Calculated properties

crystal, symmetry, method, remark, result
La5YS6, C2/m, r²SCAN, -, width of hyperbolic range 0.00 eV; mean interband ε2 from 800 to 2500 nm 4.5
Ag2HgSiSe2S2, C2, r²SCAN, signs depend on the cell's orientation, piezoelectric strain coefficient (d34) 22.3 pC/N; piezoelectric strain coefficient (d36) -27.4 pC/N